Simulation summary

compound, symmetry, functional, result
Ti2Pb2O, P-3m1, r²SCAN, unit-cell volume (Z = 1) 99.55 Å³
Ca1 Cu2 Si1, No. 194, r²SCAN, unit-cell volume (Z = 2) 141.9 Å³
inverse Heusler Fe₂CoGa, -, vdW-DF-cx, unit-cell volume (Z = 4) 180.6 Å³
C5 Mo2 Ta3, No. 71, PBE, unit-cell volume (Z = 2) 218.1 Å³
Cl2 O3 Si2, No. 150, vdW-DF-cx, unit-cell volume 166.3 Å³; number of formula units Z 1
Hf3 N8 Sc3 Ti2, No. 166, SevenNet-0 (machine-learned potential), unit-cell volume (hexagonal axes) 534.5 Å³; number of formula units Z 3
Te, No. 154, r2SCAN+D3(BJ), unit-cell volume 336.2 Å³; number of atoms in the cell 9
Mn2F5, P-1, r2SCAN+U+rVV10, unit-cell volume (14 atoms) 183.4 Å³